At the DFT-r2SCAN level, Mg2MoRh3 intermetallic (P4/mmm, tetragonal) shows an average Bader charge of Mg of 1.58 e, an average Bader charge of Mo of 0.81 e and an average Bader charge of Rh of -1.32 e.

According to DFT-r2SCAN, La2Y2Mg (C2/m) has an average Bader charge of La of 0.03 e, an average Bader charge of Y of 0.26 e and an average Bader charge of Mg of -0.59 e.

At the DFT-r2SCAN level, barium nickel arsenide (Ba2Ni3As4) (Fmmm, orthorhombic) shows an average Bader charge of Ba of 1.34 e, an average Bader charge of Ni of -0.02 e and an average Bader charge of As of -0.66 e.

At the r2SCAN+rVV10 level, Ba4PAt3 (Cmmm) shows an average Bader charge of Ba of 1.21 e, an average Bader charge of P of -2.04 e and an average Bader charge of At of -0.93 e.

According to DFT-r2SCAN, magnesium manganese ruthenium carbide (MgMnRu2C) (P4/mmm, tetragonal) has an average Bader charge of Mg of 1.59 e, an average Bader charge of Mn of 0.65 e, an average Bader charge of Ru of -0.49 e and an average Bader charge of C of -1.26 e.

According to DFT-r2SCAN, Nb3RhIr2 intermetallic (P4/mmm, tetragonal) has an average Bader charge of Nb of 1.16 e, an average Bader charge of Rh of -1.04 e and an average Bader charge of Ir of -1.22 e.

At the DFT-r2SCAN level, TaSb3O8 (P1, triclinic) shows an average Bader charge of Ta of 3.06 e, an average Bader charge of Sb of 2.41 e and an average Bader charge of O of -1.29 e.

According to DFT-r2SCAN, Cs2KCo(CN)6 (P2_1/c, monoclinic) has an average Bader charge of Cs of 0.91 e, an average Bader charge of K of 0.89 e, an average Bader charge of Co of 1.01 e, an average Bader charge of C of 0.86 e and an average Bader charge of N of -1.48 e.

At the DFT-r2SCAN level, Ti12SnSb3 (Pmmm) shows an average Bader charge of Ti of 0.60 e, an average Bader charge of Sn of -1.79 e and an average Bader charge of Sb of -1.80 e.

According to DFT-r2SCAN, NbPt9Cu2 intermetallic (P4/mmm, tetragonal) has an average Bader charge of Nb of 1.75 e, an average Bader charge of Pt of -0.30 e and an average Bader charge of Cu of 0.47 e.

At the DFT-r2SCAN level, scandium bismuth antimonide (Sc8BiSb5) (I-4, tetragonal) shows an average Bader charge of Sc of 1.40 e, an average Bader charge of Bi of -1.74 e and an average Bader charge of Sb of -1.89 e.

According to r2SCAN+rVV10, Rh(SH)S (R3m, rhombohedral) has an average Bader charge of Rh of 0.62 e, an average Bader charge of H of 0.15 e and an average Bader charge of S of -0.39 e.

At the r2SCAN+rVV10 level, CsAg2Br2F (P21/m) shows an average Bader charge of Cs of 0.83 e, an average Bader charge of Ag of 0.57 e, an average Bader charge of Br of -0.60 e and an average Bader charge of F of -0.78 e.

At the r2SCAN+U level, cesium vanadium fluoride (Cs2VF4) (I4/mmm, tetragonal) shows an average Bader charge of Cs of 0.90 e, an average Bader charge of V of 1.61 e and an average Bader charge of F of -0.85 e.

At the DFT-r2SCAN level, Sc5CoPt2In2 intermetallic (P4/mbm, tetragonal) shows an average Bader charge of Sc of 1.46 e, an average Bader charge of Co of -2.21 e, an average Bader charge of Pt of -1.93 e and an average Bader charge of In of -0.63 e.

At the DFT-r2SCAN level, TiTaNbRh intermetallic (F-43m, cubic) shows an average Bader charge of Ti of 1.24 e, an average Bader charge of Ta of 0.56 e, an average Bader charge of Nb of -0.09 e and an average Bader charge of Rh of -1.70 e.

At the r2SCAN+U level, copper tungsten oxide (CuWO4) (P-1, triclinic) shows an average Bader charge of Cu of 1.31 e, an average Bader charge of W of 3.16 e and an average Bader charge of O of -1.12 e.

At the r2SCAN+rVV10 level, Cu2PdSiTe4 (I-42m, tetragonal) shows an average Bader charge of Cu of 0.20 e, an average Bader charge of Pd of -0.18 e, an average Bader charge of Si of 0.72 e and an average Bader charge of Te of -0.24 e.

According to DFT-r2SCAN, VPt6Ga intermetallic (P4/mmm, tetragonal) has an average Bader charge of V of 1.45 e, an average Bader charge of Pt of -0.40 e and an average Bader charge of Ga of 0.96 e.

According to DFT-r2SCAN, Sc3P2S (Immm) has an average Bader charge of Sc of 1.70 e, an average Bader charge of P of -1.81 e and an average Bader charge of S of -1.48 e.

According to r2SCAN+rVV10, K2GaCl4F (P4/mmm) has an average Bader charge of K of 0.87 e, an average Bader charge of Ga of 1.86 e, an average Bader charge of Cl of -0.70 e and an average Bader charge of F of -0.80 e.

At the DFT-r2SCAN level, BaLaPt8B2 (P6/mmm) shows an average Bader charge of Ba of 1.28 e, an average Bader charge of La of 1.78 e, an average Bader charge of Pt of -0.45 e and an average Bader charge of B of 0.29 e.

According to r2SCAN+rVV10, Ca3MgTe4 (Cmmm) has an average Bader charge of Ca of 1.47 e, an average Bader charge of Mg of 1.65 e and an average Bader charge of Te of -1.51 e.

At the r2SCAN+rVV10 level, C32H26N2O4 (P-1, triclinic) shows an average Bader charge of C of 0.20 e, an average Bader charge of H of 0.04 e, an average Bader charge of O of -1.21 e and an average Bader charge of N of -1.27 e.

According to DFT-r2SCAN, barium ruthenium oxide (Ba2RuO3) (Immm, orthorhombic) has an average Bader charge of Ba of 1.48 e, an average Bader charge of Ru of 0.90 e and an average Bader charge of O of -1.29 e.

At the DFT-r2SCAN level, YPd5Ga2 (Immm) shows an average Bader charge of Y of 1.83 e, an average Bader charge of Pd of -0.54 e and an average Bader charge of Ga of 0.43 e.

According to r2SCAN+U, LiV3O(PO4)3 (P2_1/m, monoclinic) has an average Bader charge of Li of 0.93 e, an average Bader charge of V of 2.12 e, an average Bader charge of P of 3.89 e and an average Bader charge of O of -1.46 e.

According to DFT-r2SCAN, UScPt6 intermetallic (P4/mmm, tetragonal) has an average Bader charge of U of 1.78 e, an average Bader charge of Sc of 1.74 e and an average Bader charge of Pt of -0.59 e.

According to DFT-r2SCAN, SrMgAu2 (R-3m) has an average Bader charge of Sr of 1.42 e, an average Bader charge of Mg of 1.51 e and an average Bader charge of Au of -1.47 e.

At the r2SCAN+rVV10 level, alpha-Bi2O2(SeO3) shows an average Bader charge of Bi of 2.00 e, an average Bader charge of Se of 2.04 e and an average Bader charge of O of -1.21 e.

According to DFT-r2SCAN, ScAg2Zn9 (R-3m) has an average Bader charge of Sc of 1.54 e, an average Bader charge of Ag of -0.17 e and an average Bader charge of Zn of -0.13 e.

According to DFT-r2SCAN, La2CoIr3Si4 (P-4m2) has an average Bader charge of La of 1.58 e, an average Bader charge of Co of -0.24 e, an average Bader charge of Ir of -1.64 e and an average Bader charge of Si of 0.50 e.